Calculated properties

Task: estimate the r²SCAN result for a DyAgPb(0001) slab (space group P63mc) (top layer a half-occupied layer of Dy, then Ag and, on the other side, top layer a half-occupied layer of Dy, then Pb).
Answer: mean surface excess energy per unit area 1.20 J m⁻² and tensile surface stress averaged over both faces and all in-plane directions -0.6 N/m

Q: What does r²SCAN give for pyrochlore Sm2Sn2O7?
A: The one-dimensional rms displacement of Sm atoms at 0 K is 0.033 Å, the one-dimensional rms displacement of Sn atoms at 0 K is 0.029 Å and the one-dimensional rms displacement of O atoms at 0 K is 0.054 Å.

Task: estimate the HSE06+BSE result for Ba3As2O8 (space group R-3m).
Answer: binding energy of the lowest zero-momentum exciton 1.087 eV and refractive index n at 589 nm with electron-hole interaction 1.908

Task: estimate the r²SCAN+U result for Sr2YCu2CoO7 (space group Fmmm).
Answer: conduction-band density-of-states effective mass 1.9 m₀, effective density of states at the conduction band edge at 300 K 6.5e+19 per cm³, energy offset of the next same-spin conduction band 0.00 eV, ΔE from CBM to opposite-spin CBM 0.02 eV, effective mass of holes 0.61 m₀ and m_dh* 2.7 m₀

Q: What does r²SCAN give for CaTi2Pd9 (space group P4/mmm)?
A: The reflectance (λ = 450 nm) is 58 %, the reflectance (λ = 550 nm) is 61 %, the reflectance (λ = 633 nm) is 66 % and the reflectance (λ = 650 nm) is 66 %.

Task: estimate the r²SCAN result for Zr2AuZn2 (space group C2/m).
Answer: occupation n_4d per Zr atom 3.3, occupied Zr 4d band centre relative to E_F -1.71 eV, occupation n_5d per Au atom 9.6, occupied Au 5d band centre relative to E_F -5.17 eV, occupation n_3d per Zn atom 9.9 and occupied Zn 3d band centre relative to E_F -7.33 eV

Q: What does r²SCAN+SOC give for a W7Ag(100) slab (space group Cmmm) (7.9 Å slab)?
A: The electronic density of states near the Fermi level (within about 0.2 eV) is 0.677 states/eV per atom.

Task: estimate the r²SCAN result for Y6Ga2Al (space group P-62m).
Answer: Bader volume averaged over Y sites 20.8 Å³, Bader volume averaged over Ga sites 39.4 Å³ and Bader volume averaged over Al sites 40.7 Å³

Task: estimate the PBEsol result for Mg3CdZn3O7 (space group R3m).
Answer: electron effective mass 0.21 m₀

Task: estimate the r²SCAN+rVV10 result for C7H4Ag3O5P (space group P21/c).
Answer: ΔH_f -0.54 eV/atom

Task: estimate the r²SCAN result for InGaS2 (space group I4/mcm).
Answer: distance to the convex hull 95 meV per atom, atomisation energy per atom 3.43 eV/atom and density ρ 4.40 g cm⁻³

Task: estimate the r²SCAN result for RuO3 (space group P6322).
Answer: shear modulus G 116 GPa, Young's modulus E 286 GPa, Poisson's ratio ν 0.23, density ρ 5.91 g cm⁻³, hydrostatic bulk modulus 175 GPa and A^U 0.73

Task: estimate the r²SCAN+rVV10 result for Si0.68B0.27Zr0.05O0.59N0.85 glass (remark: a learned potential made the glass).
Answer: compressional wave velocity 8.17 km s⁻¹ and shear wave velocity 4.68 km s⁻¹

Task: estimate the B3LYP result for CaLaAgSe3 (space group P21/m).
Answer: calculated widest gap in the density of states around E_F 2.138 eV and calculated electronic gap between occupied and empty levels 2.138 eV

Q: What does r²SCAN give for K3GaO3 (space group C2/m)?
A: The atomic volume is 17.7 A^3/atom.

Task: estimate the rev-vdW-DF2 result for a thin (100)-oriented layer of MgHf2Ni2 (slab thickness of about 7 Å, surface indexed in the ordered cell).
Answer: calculated band gap 0.00 eV

Task: estimate the r²SCAN result for Y3CuGa3Sn2 (space group P-62m).
Answer: reflectance (λ = 450 nm) 57 %, reflectance (λ = 550 nm) 58 %, reflectance (λ = 633 nm) 53 % and reflectance (λ = 650 nm) 53 %

Task: estimate the r²SCAN+rVV10 with HSE06 band edges result for a CuZn(110)/baddeleyite-type HfO2(−111) stack.
Answer: n-type Schottky barrier 2.00 eV

Q: What does r²SCAN give for Mg2Al3CrS8 (space group R-3m) (300 K)?
A: The a-axis κ_ph within one 100 nm crystallite is 6.4 W/mK, the κ_L along b in a single 100 nm grain is 6.4 W/mK and the intragranular κ_lat along the c axis (grain size 100 nm) is 7.2 W/mK.

Q: What does r²SCAN give for Ba2Zn2Si (space group C2/m)?
A: The elastic constant C46 is 0.2 GPa.

Task: estimate the r²SCAN result for YRe4Si2 (space group P42/mnm).
Answer: absorptive part ε_2 of the interband dielectric function averaged from 800 to 2500 nm 18

Q: What does HSE06 give for interstitial H in Sr2YAg5S6 (space group C2/m)?
A: The ε(+/-) − E_v is 1.55 eV and the E_c − ε(+/-) is 0.74 eV.

Q: What does r²SCAN+rVV10 give for Y8SnBi3Te4 (space group R-3m)?
A: The ε_1 at 633 nm is 8.4 and the ε_2 at 633 nm is 8.1.

Q: What does LDA give for GaAl2P3 (space group C222)?
A: The ΔH_f is -0.57 eV/atom.